Simulation summary

formula  space group  functional  result
Cu5InSi  P4/mmm  r2SCAN  C11 190 GPa; C12 81.8 GPa; C13 109 GPa; C33 176 GPa; C44 50.5 GPa; C66 30.3 GPa
Sr-Ag-Al compound Sr3Ag4Al2  No. 12  r2SCAN  C46 -4.8 GPa
Nb4NiB (niobium nickel boride)  No. 124  r2SCAN  C11 344 GPa; C12 152 GPa; C13 142 GPa; C33 356 GPa; C44 122 GPa; C66 98.1 GPa
Y-Ir-Cu compound Y6Ir5Cu  No. 71  r2SCAN  C11 198 GPa; C12 99.0 GPa; C13 88.5 GPa; C22 176 GPa; C23 96.8 GPa; C33 200 GPa
NaMgAs  P4/nmm  r2SCAN  C11 84.4 GPa; C12 5.0 GPa; C13 20.4 GPa; C33 69.0 GPa; C44 16.9 GPa; C66 21.6 GPa
Ba-Mg-Pd compound BaMgPd  No. 129  r2SCAN  C11 54.6 GPa; C12 18.0 GPa; C13 18.8 GPa; C33 22.1 GPa; C44 17.2 GPa; C66 17.1 GPa
CuNiGe2O6  No. 15  r2SCAN+U  C46 29.3 GPa
ordered Hf0.5Ti2.5Ru2  No. 123  r2SCAN  C11 382 GPa; C12 97.2 GPa; C13 106 GPa; C33 303 GPa; C44 86.2 GPa; C66 76.7 GPa